{"compound": "BaRh2Sb2", "space_group": "I4/mmm", "method": "PBEsol", "enthalpy of formation [eV/atom]": -0.67}
{"compound": "Cl9Cs5Nb2S4", "space_group": "Immm, #71", "method": "r2SCAN and r2SCAN+rVV10", "wavenumber of the highest-lying longitudinal polar phonon [cm⁻¹]": 592}
{"compound": "ZrPt4Sn intermetallic", "space_group": "F-43m, #216", "system": "on the lattice of ZrNi4Sn", "method": "r2SCAN", "lowest Γ-point phonon frequency excluding acoustic modes (imaginary reported as negative) [cm⁻¹]": -120.2}
{"compound": "LiAgInF5", "space_group": "C2/c", "method": "r2SCAN", "first-neighbor distance r(Li–F) [angstrom]": 1.86, "first-neighbor distance r(In–F) [angstrom]": 2.06, "first-neighbor distance r(Ag–F) [angstrom]": 2.41}
{"compound": "TiS2", "space_group": "R-3m", "method": "HSE06", "calculated band gap in the presence of spin-orbit coupling [eV]": 0.54, "measured": "TiS2 (1T, P-3m1): band gap 0.17 eV"}
{"compound": "cubic scandium oxide", "system": "complex formed by Sc-site Al and the Sc vacancy", "method": "HSE06", "binding energy for E_F = E_v + E_g/2 (> 0 is attractive) [eV]": -0.16, "binding energy for n-type limit, E_F = E_c (> 0 is attractive) [eV]": -0.27, "binding energy for neutral defects (> 0 is attractive) [eV]": 0.43}
{"compound": "Cs4PuO5 (cesium plutonium oxide)", "space_group": "I4, #79", "method": "r2SCAN+U", "first-neighbor distance r(Pu–O) [angstrom]": 2.00, "first-neighbor distance r(Cs–O) [angstrom]": 2.91}
{"compound": "Sr2ZnP2 (strontium zinc phosphide)", "space_group": "Ibam, #72", "system": "at 300 K", "method": "r2SCAN+rVV10", "wavenumber below which vibrational modes carry 50% of the heat current [cm⁻¹]": 45, "wavenumber below which vibrational modes carry 90% of the heat current [cm⁻¹]": 121}